Simulation summary

monoclinic MoMgO (space group #8) | r2SCAN | net magnetic moment 0.00 μB/atom
K3Pr2HoTe6 (space group C2/m) | r2SCAN+rVV10 | distance to the next valence band 0.00 eV